Simulation summary

- tetragonal Ni₂PdSi₂ (I4/mmm, #139): DFT-PBEsol unit-cell volume 127.9 Å³, number of formula units Z 2
- rhombohedral Ca₂YSbO₆ (R3, #146): DFT-PBEsol unit-cell volume (hexagonal axes) 400.9 Å³, number of formula units Z 3, volume per atom 13.36 Å³
- BaSrAl3GaO8 (P3): r²SCAN+D4 unit-cell volume 191.7 Å³, number of atoms in the cell 14
- cubic Cu₄AuZr (F4̄3m, #216): mBEEF unit-cell volume (Z = 4) 327.2 Å³
- orthorhombic WRuO₅ (Pmma, #51): DFT-PBE unit-cell volume (Z = 2) 163.3 Å³
- ScAgS2 (R3m): DFT-PBEsol unit-cell volume (hexagonal axes) 240.4 Å³, number of atoms in the cell 12
- tetragonal WZn₃N₄ (I4̄2m, #121): OFR2 unit-cell volume (Z = 2) 193.5 Å³
- Sn5O2(PO4)2 (C2): DFT-r2SCAN unit-cell volume (34 atoms) 601.8 Å³
- monoclinic VCr₃Cl₂F₆ (C2/m, #12): r²SCAN+rVV10 unit-cell volume 379.0 Å³, number of atoms in the cell 24, volume per atom 15.79 Å³
- orthorhombic FeGdC₂ (Amm2, #38): r²SCAN+rVV10 unit-cell volume 100.4 Å³, number of formula units Z 2
- triclinic Hf₂YSbO₈ (P1, #1): DFT-PBEsol unit-cell volume (Z = 1) 144.0 Å³, volume per atom 12.00 Å³
- trigonal Al₂Zn₂CaGe₂ (P3̄m1, #164): DFT-r2SCAN unit-cell volume 429.2 Å³, number of atoms in the cell 21
- hexagonal ZnMn₂C (P6₃/mmc, #194): DFT-r2SCAN unit-cell volume 91.44 Å³, number of atoms in the cell 8, volume per atom 11.43 Å³
- trigonal Ge₆Si₅C (P3m1, #156): DFT-PBEsol unit-cell volume 237.2 Å³, number of formula units Z 1
- cubic AlInO₃ (Pm3̄m, #221): DFT (LDA) unit-cell volume 48.24 Å³, number of formula units Z 1, volume per atom 9.649 Å³
- W2SiP (P4mm): DFT-r2SCAN unit-cell volume 55.54 Å³, number of atoms in the cell 4
- triclinic ordered Hg₀.₅Zn₀.₅Se₀.₁₂₅S₀.₁₂₅Te₀.₇₅ (P1, #1): N12 unit-cell volume 475.8 Å³, number of atoms in the cell 16, volume per atom 29.74 Å³
- orthorhombic V₂ScGe (Cmcm, #63): DFT-r2SCAN unit-cell volume (48 atoms) 776.2 Å³
- trigonal HgCsBr₃ (P3₁21, #152): r²SCAN+rVV10 unit-cell volume (Z = 3) 538.8 Å³, volume per atom 35.92 Å³
- trigonal GaCdPt₄Y₂ (P3̄m1, #164): DFT-r2SCAN unit-cell volume 155.3 Å³, number of formula units Z 1
- Li5CuO3 (Immm): r²SCANh unit-cell volume 168.1 Å³, number of formula units Z 2, volume per atom 9.340 Å³
- tetragonal Pt₈Ta (I4/mmm, #139): PET-OMAD-S (machine-learned potential) unit-cell volume (Z = 2) 272.6 Å³
- hexagonal ScSF (P6₃/mmc, #194): DFT-PBEsol unit-cell volume 85.02 Å³, number of atoms in the cell 6
- calcite-type nickelous carbonate: MACE-MPA-0 (machine-learned potential) (remark: not the ground state) unit-cell volume (hexagonal axes) 275.3 Å³, number of formula units Z 6, volume per atom 9.177 Å³
- SrRh2Al10 (Cmcm): DFT-r2SCAN unit-cell volume (52 atoms) 860.1 Å³
- cubic MoCl₃ (molybdenum(III) chloride) (Pm3̄m, #221): SCAN unit-cell volume (4 atoms) 107.8 Å³, volume per atom 26.95 Å³
- cubic Zn₂CuPd (Fm3̄m, #225): SevenNet-0 (machine-learned potential) unit-cell volume (16 atoms) 220.2 Å³
- orthorhombic ordered GaP₀.₈Sb₀.₂ (Imm2, #44): DFT-PBE unit-cell volume (20 atoms) 449.1 Å³
- La4CoSn2 (I4/mmm): DFT-r2SCAN unit-cell volume 444.8 Å³, number of formula units Z 2
- tetragonal Ti₂AsF (I4/mmm, #139): r²SCAN+rVV10 unit-cell volume 221.0 Å³, number of formula units Z 4, volume per atom 13.81 Å³
- PtCu6 (Fmmm): EAM (force field) unit-cell volume 353.1 Å³, number of formula units Z 4, volume per atom 12.61 Å³
- monoclinic SnMnAs₂O₈ (C2/m, #12): PET-OMat-S (machine-learned potential) unit-cell volume 325.7 Å³, number of atoms in the cell 24